At the r2SCAN+rVV10 level, triclinic C$_{10}$H$_{14}$N$_2$O$_2$S in P$\bar{1}$, #2 shows a bulk modulus B of 11 GPa. At the DFT (r2SCAN) level, Al5As3Se3 in Pmm2 (at 1 GPa) shows a hole effective mass (harmonic mean over directions) of 0.947 m0.